Computed values

CsBe4P3 (cesium beryllium phosphide) in P4/mmm, at 4 GPa / GGA-PBEsol (remark: doubtful) / ε(0) 14.2
Sr-Rh-Ga compound Sr3Rh2Ga4 in C2/m / r2SCAN meta-GGA / unscreened plasma energy of the conduction electrons 2.78 eV / minimum unscreened plasma energy over polarizations 1.56 eV / lowest plasmon energy 11.81 eV / plasmonic figure of merit −ε′/ε″ at 633 nm 0.25 / percentage of solar radiation absorbed by an opaque slab 43 % / visible transmittance T_vis at a film thickness of 10 nm 32 %
AgTaCl6 (silver tantalum chloride) in R-3 / r2SCAN+rVV10 / EFG tensor eigenvalue V_zz for Ag -0.28 ×10²¹ V/m² / Ag-site field-gradient asymmetry parameter 0.00 / EFG tensor eigenvalue V_zz for Ta 0.60 ×10²¹ V/m² / Ta-site field-gradient asymmetry parameter 0.00 / magnitude of C_Q(Ta) 46.4 MHz / highest NQR transition frequency for Ta 9.93 MHz
Pd3InSb8 (palladium indium antimonide) in R-3 / r2SCAN+rVV10 / real part ε_1 of the complex permittivity for 633 nm light 1.3 / imaginary part of the dielectric function at 633 nm 34
BeSO4 in I-4 / r2SCAN meta-GGA / optical dielectric constant 2.34 / ε_ionic 1.91 / refractive index n 1.53 / birefringence 0.007 / sub-bandgap reflectance 0.044 / electronic polarizability 5.15 Å³ per formula unit
Al4Ga2AsP5 in P3m1 / r2SCAN meta-GGA / formation energy -0.65 eV/atom
Bi3Sc2Al3O12 (bismuth scandium aluminum oxide) in Ia-3d / r2SCAN meta-GGA / theoretical density 6.58 g/cm³ / decomposition energy ΔE_d (compound minus competing phases) 34 meV per atom / cohesive energy 5.66 eV/atom
KSi2P3 in C2/c, silicon vacancy, site 4e at 0 0.06 0.25, in the growth that favours it most / r2SCAN with HSE06 band edges (remark: further charges may be stable) / formation energy with the Fermi level at midgap 1.66 eV
Fm-3m Ca(111) on Cmcm InVO4(010), fit 2 / r2SCAN+rVV10 / shortest film–substrate distance 2.17 angstrom / interface dipole Δ -3.14 eV
ThAl4C4 (thorium aluminum carbide) in I4/m / r2SCAN with spin–orbit coupling (remark: The undoped crystal's own electrons and holes change the coefficient by 10 μV/K or more up to 10¹⁹ per cm³ at 300 K, up to 10²⁰ at 600 K and up to 10²⁰ at 900 K, and the second set's often at heavier doping and lower temperature too. Those values, of which some even have their sign reversed, hang on the gap, and on giving electrons and holes the same relaxation time. r2SCAN usually makes a gap too narrow. HSE06 gives these bands a gap of 0.35 eV) / intrinsic conductivity per unit relaxation time (σ/τ) at T = 300 K 0.20 ×10¹⁸ per Ω m s / intrinsic conductivity per unit relaxation time (σ/τ) at T = 600 K 2.1 ×10¹⁸ per Ω m s / intrinsic conductivity per unit relaxation time (σ/τ) at T = 900 K 5.9 ×10¹⁸ per Ω m s
Co3Pt in Pmmm / r2SCAN with spin–orbit coupling / spin magnetization 1.48 T; vs expt.: Co3Pt (phase not stated): saturation magnetisation = 1.382 T (chemically ordered)
SrTeSe2 in Pm, bromine on the selenium site, site 2c at 0.51 0.25 0.14 / r2SCAN+rVV10 with HSE06 band edges / (+/0) CTL above the VBM 0.93 eV / donor ionization energy (+/0) 0.01 eV
copper niobium selenide (100) [P-43m] grown on bismuth oxychloride (001) [P4/nmm] / r2SCAN+rVV10 / shortest film–substrate distance 2.37 angstrom
Ba2IrZn in Amm2, 193Ir Mössbauer spectrum / r2SCAN meta-GGA / Ir IS vs. Ir metal 1.53 mm/s
Lu2GeBr2 in R-3m / r2SCAN+rVV10 / volume 26.9 Å^3/atom
Ba2Cu4InGe3 (barium copper indium germanide) in P-4m2 / r2SCAN meta-GGA / unscreened plasma energy of the conduction electrons 4.60 eV / minimum unscreened plasma energy over polarizations 3.69 eV / lowest plasmon energy 12.07 eV / plasmonic figure of merit −ε′/ε″ at 633 nm 0.48 / percentage of solar radiation absorbed by an opaque slab 41 % / visible transmittance T_vis at a film thickness of 10 nm 44 %
K8Na3Tl13 in R-3m / r2SCAN+SOC / formation energy -0.24 eV/atom
Ba2GeAsP in P21/m / r2SCAN+rVV10 / EFG tensor eigenvalue V_zz for Ge 8.25 ×10²¹ V/m² / Ge-site field-gradient asymmetry parameter 0.80 / magnitude of C_Q(Ge) 39.1 MHz / highest NQR transition frequency for Ge 6.17 MHz / EFG tensor eigenvalue V_zz for As 20.9 ×10²¹ V/m² / As-site field-gradient asymmetry parameter 0.48
junction between In0.4375Al0.5625As0.5625P0.4375 and indium phosphide (substrate: GaP0.4375Sb0.5625(001)) / HSE06 with spin–orbit coupling / barrier height for holes going from In0.4375Al0.5625As0.5625P0.4375 to InP -0.045 eV / computed band gap of InP 1.403 eV
Ca5Si2N6 in C2/c, mobile electrons / HSE06 with spin–orbit coupling / maximum S²σ/τ at 300 K for abs(S) ≥ 100 μV/K 2.7 ×10¹⁰ W/(m K² s) / maximum S²σ/τ at 600 K for abs(S) ≥ 100 μV/K 10 ×10¹⁰ W/(m K² s)
Y-Zn-Ga compound YZn4Ga2 in Cmmm, (110) slab, 3.9 Å film / PET-MAD-S 1.6 (machine-learned potential) / specific surface energy 1.23 J m⁻²
NaNiF3 (sodium nickel fluoride) in Cmcm / r2SCAN+U / 11 component of the elastic stiffness tensor in Voigt notation 163 GPa / 12 component of the elastic stiffness tensor in Voigt notation 45.6 GPa / 13 component of the elastic stiffness tensor in Voigt notation 34.4 GPa / 22 component of the elastic stiffness tensor in Voigt notation 102 GPa / 23 component of the elastic stiffness tensor in Voigt notation 56.8 GPa / 33 component of the elastic stiffness tensor in Voigt notation 163 GPa
amorphous Te-Ge-Sb (12 at.% Ge and 7 at.% Sb, balance Te) / a learned potential / mass per unit volume 5.627 g/cm³ / number density of atoms 28.098 atoms/nm³ / average CN 2.657
Ca3Mg3In2Ga in P-62m / r2SCAN meta-GGA / formation energy -0.42 eV/atom